{"formula": "K2MnSi4O10", "sg": "P-1", "xc": "r2SCAN+U", "volume of the conventional unit cell [Å³]": 495.7, "number of formula units Z": 2}